First-principles data

| Formula | Symmetry | Case | Method | Remark | ΔH_f (E_F = E_VBM + E_g/2) [eV] |
|---|---|---|---|---|---|
| Ag2GaAlO4 | P-3m1 | N on O's site, site 2d at 1/3 2/3 0.08, in equilibrium with the phases into which the crystal would decompose | r²SCAN with HSE06 band edges | further charges may be stable | 4.56 |
| BiCr₄O₁₄Rb | #14 | Pb_Bi defect, at the chemical potentials of the host's decomposition phases | r²SCAN with HSE06 band edges | - | 0.79 |
| Ca11Al14O32 | C2 | Ca on Al's site, site 4c at 0.02 0.13 0.29, in the growth that favours it most | r²SCAN with HSE06 band edges | further charges may be stable | 2.79 |
| aluminum nitride | #136 | Be_Al defect, at the defect's most favorable μ limit | r²SCAN with HSE06 band edges | further charges may be stable | 1.22 |